With DFT-r2SCAN, we obtain for tetragonal MgPt5Ge (P4/mmm, #123) a reflectance dip wavelength of 610 nm and a reflectivity at the dip of 59 %.
With DFT (LDA), we obtain for cubic LiTiRhSn (F-43m, #216) a lowest ω_opt(Γ) (< 0 if imaginary) of 193.4 cm^-1.
Calculations on trigonal CrMoCN (P3m1, #156) (-2% biaxial strain parallel to (0001)) with SevenNet-l3i5 (machine-learned potential) yield an atomic volume of 9.4 Å3/atom.
With DFT-r2SCAN, we obtain for the monoclinic Al2SiO5(100) surface (C2/m, #12) a surface energy γ of 0.85 J m⁻².
With r2SCAN shifted to the HSE06 gap, we obtain for monoclinic CsAlF4·2H2O (C2/c, #15) a refractive index n (λ → ∞) of 1.43, an electronic dielectric constant of 2.06, an index of refraction at 589 nm of 1.44, an optical birefringence (λ → ∞) of 0.017, a birefringence value (Δn) at λ = 589 nm of 0.017 and a constringence of 100.
Calculations on hexagonal VSe (P6_3/mmc, #194) (600 K) with DFT-r2SCAN yield a phononic part of the thermal conductivity of 8.4 W m-1 K-1, a κ_L (isotopically pure) of 8.6 W m-1 K-1, a lattice contribution to the thermal conductivity with 100 nm grains of 6.9 W m-1 K-1, a phonon thermal diffusivity of 3.8 mm²/s, a volumetric heat capacity at constant volume of 2.21 MJ/(m³ K) and a specific-heat-weighted anharmonic phonon linewidth in percent of frequency of 1.6.
Calculations on triclinic Li5Fe3Sn2O10 (P-1, #2) with r2SCAN+U yield an energy above the convex hull of 25 meV atom⁻¹, a mass density of 5.07 g/cm^3 and an energy of formation including the spin-orbit interaction of -1.932 eV/atom.
Calculations on monoclinic Sr2CuNiN2 (P2_1/c, #14) with DFT-r2SCAN yield a mass density of 5.13 g/cm^3, an energy above the convex hull of competing phases of 30 meV atom⁻¹, an E_coh of 4.19 eV/atom and an electronic density of states at the Fermi level N(E_F) of 0.30 per eV per atom.